Q: What does r2SCAN+rVV10 give for YPu2I6 [C2/m]?
A: The degree of spin polarization of the current is -38 %.